DFT results

[r²SCAN+U] rhombohedral Na3Co3MnO8 (R-3m, rhombohedral): conventional cell volume (hexagonal axes) = 449.6 Å³, number of atoms in the cell = 45
[HSE12s] tetragonal Ta3WMo2 (P4/mmm, tetragonal): conventional cell volume = 99.44 Å³, number of atoms in the cell = 6
[DFT (PBEsol)] cubic platinum monosilicide (Pm-3m, cubic): conventional cell volume = 28.32 Å³, number of formula units Z = 1, volume per atom = 14.16 Å³
[GFN1-xTB (tight binding)] trigonal GaAl2P3 (P3m1, trigonal): conventional cell volume (6 atoms) = 130.6 Å³
[MACE-MPA-0 (machine-learned potential)] Ga2AlAsSb2 (P3m1): conventional cell volume = 164.7 Å³, number of formula units Z = 1, volume per atom = 27.45 Å³
[DFT (r2SCAN)] orthorhombic ScSnGe2 (Cmcm, orthorhombic): conventional cell volume (16 atoms) = 329.2 Å³
[SevenNet-0 (machine-learned potential)] orthorhombic Ba2SrHf3O9 (Cmmm, orthorhombic): conventional cell volume (30 atoms) = 438.6 Å³, volume per atom = 14.62 Å³
[SevenNet-l3i5 (machine-learned potential)] orthorhombic MnFe3 (Cmmm, orthorhombic): conventional cell volume = 90.26 Å³, number of formula units Z = 2
[DFT (PBE)] cubic ZnSc2S4 (Fd-3m, cubic): conventional cell volume (Z = 8) = 1172 Å³
[DFT (PBEsol)] PbZrO3 (P4mm): conventional cell volume (Z = 1) = 71.93 Å³
[rev-vdW-DF2] rhombohedral GeBi2Te4 (R3m, rhombohedral): conventional cell volume (hexagonal axes, 21 atoms) = 682.1 Å³
[DFT (r2SCAN)] orthorhombic Zr4Ru3Zn (Pmmm, orthorhombic): conventional cell volume = 140.6 Å³, number of formula units Z = 1
[DFT (PBEsol)] cubic Ba2LaNbO6 (Fm-3m, cubic): conventional cell volume = 647.0 Å³, number of atoms in the cell = 40
[AM05] α-silver gallate: conventional cell volume (hexagonal axes) = 145.6 Å³, number of atoms in the cell = 12
[DFT (PBEsol)] monoclinic La4Al3Ga (C2/m, monoclinic): conventional cell volume = 402.1 Å³, number of formula units Z = 2
[r²SCAN+rVV10] monoclinic CoCrTe2 (P21/c, monoclinic): conventional cell volume (16 atoms) = 381.9 Å³
[MACE-MPA-0 (machine-learned potential)] tetragonal Y2ScAlO6 (P4/mmm, tetragonal): conventional cell volume (Z = 1) = 116.3 Å³
[DFT (r2SCAN)] orthorhombic Zr3NiO (Cmcm, orthorhombic): conventional cell volume (20 atoms) = 320.8 Å³, volume per atom = 16.04 Å³
[DFT (PBE)] MgZnSnSiO6 (R3): conventional cell volume (hexagonal axes) = 317.7 Å³, number of formula units Z = 3
[DFT (PBEsol)] trigonal MgAcReO6 (P312, trigonal): conventional cell volume (9 atoms) = 124.4 Å³
[DFT-LDA] LiCa2Ag3 (P-3m1): conventional cell volume = 124.3 Å³, number of formula units Z = 1
[DFT-LDA] cubic calcium dichloride (Fm-3m, cubic): conventional cell volume (12 atoms) = 278.1 Å³
[DFT (r2SCAN)] rhombohedral Ba3Y4O9 (R3, rhombohedral) (remark: doubtful): conventional cell volume (hexagonal axes) = 818.7 Å³, number of formula units Z = 3, volume per atom = 17.06 Å³
[PET-OMAD-S (machine-learned potential)] Ba2PbBr3I3 (P-62m): conventional cell volume (Z = 1) = 305.9 Å³